Calculated properties

compound	symmetry	method	result
CdAsP	I212121	r2SCAN, quasi-harmonic to first order	thermal expansion along c at 300 K by r2SCAN 14.2 10⁻⁶/K
Sc4Ni2Al	P63/mmc	r2SCAN	bulk modulus 88 GPa